Crystal, Space group, Functional, Result
cubic spinel CdIn₂O₄, -, optB88-vdW, unit cell volume (56 atoms) 797.4 Å³
Ruddlesden-Popper K₃Mn₂F₇, -, PBE+U, volume of the conventional unit cell (24 atoms) 396.0 Å³; volume per atom 16.50 Å³
Li₃BeZn₂As₃, "Imm2, no. 44", r²SCAN, volume of the unit cell 290.9 Å³; number of atoms in the cell 18; volume per atom 16.16 Å³
Na₈Ti₃SnO₁₂, "C2, no. 5", PET-MAD-S 1.6+D3(BJ) (machine-learned potential), conventional cell volume 525.2 Å³; number of atoms in the cell 48
Cd₆S₃Se₂Te, "C2/m, no. 12", PET-MAD-S 1.6 (machine-learned potential), conventional cell volume 537.2 Å³; number of atoms in the cell 24
Y₁₂Ni₆Ga, "Im3̄, no. 204", r²SCAN, conventional cell volume 905.2 Å³; number of atoms in the cell 38
Y₂GaIn₂As, "Amm2, no. 38", GGA-PBE, unit cell volume (Z = 2) 281.6 Å³
Sr₄SnTe₅, "I4/mmm, no. 139", r²SCAN+SOC, cell volume 735.2 Å³; number of atoms in the cell 20; volume per atom 36.76 Å³
Y₆GeTe₃Se₂, "C2/m, no. 12", HISS, cell volume V 640.1 Å³; number of atoms in the cell 24
K₃Tl₅Br₈, "R3̄m, no. 166", r²SCAN+rVV10, "unit cell volume (hexagonal axes, Z = 3) 1713 Å³; volume per atom 35.68 Å³"
SrPdZnGa₂, "I4̄m2, no. 119", GGA-PBEsol, conventional cell volume (10 atoms) 196.8 Å³; volume per atom 19.68 Å³
PdBF7, P21, r²SCAN, unit cell volume 260.3 Å³; number of atoms in the cell 18
ZrTiSi, "R3m, no. 160", r²SCAN, "unit-cell volume (hexagonal axes, Z = 3) 176.2 Å³"
BeSiN₂, "I4̄2d, no. 122", r²SCAN, unit cell volume 276.2 Å³; number of atoms in the cell 32; volume per atom 8.630 Å³
VAl, "P6̄m2, no. 187", GGA-PBEsol, cell volume V 28.42 Å³; number of atoms in the cell 2; volume per atom 14.21 Å³
Tl₄HgTe₃, "Iba2, no. 45", r²SCAN+rVV10, unit cell volume (Z = 4) 1041 Å³; volume per atom 32.54 Å³